Simulation summary

1. Zn2BPS6 (C2, #5): HSEsol unit cell volume 382.6 Å³, number of atoms in the cell 20, volume per atom 19.13 Å³
2. Cd6Yb (I23, #197): HSEsol unit cell volume 3738 Å³, number of formula units Z 24
3. Nb5PdPt4 (P4/mmm): r²SCAN unit cell volume 161.5 Å³, number of atoms in the cell 10
4. ZnCuTmAs2 (P3m1, #156): r²SCAN unit cell volume (Z = 1) 94.85 Å³
5. In5LiLa (P4/mmm, #123): PBEsol unit cell volume (Z = 1) 171.6 Å³
6. FePt (R-3m, #166): PET-OMat-S (machine-learned potential) unit cell volume (hexagonal axes, 6 atoms) 84.39 Å³, volume per atom 14.06 Å³
7. ZnAuLaCa (F-43m, #216): HSE06 unit cell volume (16 atoms) 411.3 Å³
8. Na16W5Mo3O32 (Cmm2): r²SCAN unit cell volume 1497 Å³, number of formula units Z 2
9. α-Zn2V2O7 (C2/c): MS-PBEl (remark: doubtful: the cell may not be fully relaxed) unit cell volume 611.2 Å³, number of formula units Z 4
10. Cd2Si2Sb3P (C2, #5): PET-MAD-S 1.6 (machine-learned potential) unit cell volume 443.5 Å³, number of formula units Z 2
11. SnPb3Se4 (Pm-3m): PET-MAD-S 1.6 (machine-learned potential) unit cell volume 232.7 Å³, number of formula units Z 1
12. GaCo4Mn3 (I4/mmm, #139): r²SCAN unit cell volume (Z = 2) 182.9 Å³, volume per atom 11.43 Å³
13. WZrHf2N4 (Pmm2, #25): r²SCAN+SOC unit cell volume (8 atoms) 89.89 Å³
14. Co3PdPt2 (P3m1, #156): HSE06 unit cell volume (6 atoms) 83.47 Å³, volume per atom 13.91 Å³
15. CdZn3Te4 (P63mc, #186): Stillinger-Weber (force field) unit cell volume 475.1 Å³, number of formula units Z 2
16. Mn3Co5RuBi3 (Imm2): PBEsol unit cell volume (24 atoms) 343.0 Å³
17. BiYBa4O8 (Cmmm, #65): r²SCAN unit cell volume (28 atoms) 498.4 Å³
18. SnPb4S5 (I4/m, #87): HSE06 unit cell volume 523.8 Å³, number of atoms in the cell 20
19. In3Mg (Pm-3m, #221): PBEsol unit cell volume 95.53 Å³, number of formula units Z 1
20. Co6MoW (P4/mmm, #123): PBE unit cell volume 92.92 Å³, number of formula units Z 1, volume per atom 11.62 Å³
21. brannerite-type magnesium metavanadate: r²SCAN+D3 unit cell volume 196.6 Å³, number of atoms in the cell 18
22. Ag2Cd2AsPO8 (Amm2, #38): LDA unit cell volume (Z = 2) 348.7 Å³, volume per atom 12.45 Å³
23. RuTcHf2 (Fm-3m, #225): r²SCAN unit cell volume 270.1 Å³, number of formula units Z 4
24. Ga4SbP3 (P-43m, #215): MS-PBEl unit cell volume 181.0 Å³, number of formula units Z 1
25. AgNa23Si12O36 (P1, #1): HSE06 unit cell volume 930.2 Å³, number of formula units Z 1
26. cesium tetrafluoromanganate(II) (Cs2MnF4) (I4/mmm, #139): r²SCAN unit cell volume 275.5 Å³, number of formula units Z 2
27. BiRb2Cs4Sb (P-6m2, #187): r²SCAN+rVV10 unit cell volume (8 atoms) 421.4 Å³
28. AlKSeTe (Cc, #9): HSE06 unit cell volume (Z = 4) 525.2 Å³, volume per atom 32.82 Å³
29. Zr5Si3P (P63/mcm, #193): r²SCAN unit cell volume (18 atoms) 329.4 Å³, volume per atom 18.30 Å³
30. AlMg3CuTe5 (P1, #1): r²SCAN+rVV10 unit cell volume 307.4 Å³, number of formula units Z 1
31. tantalum pentoxide (Ta2O5) (C2/m, #12): r²SCAN (remark: doubtful: it relaxed to a cell whose proportions differ from the given one's by over 8%) unit cell volume (Z = 2) 244.8 Å³, volume per atom 17.48 Å³
32. Ba3Ti2O7 (Fmm2): PBEsol unit cell volume (48 atoms) 672.9 Å³, volume per atom 14.02 Å³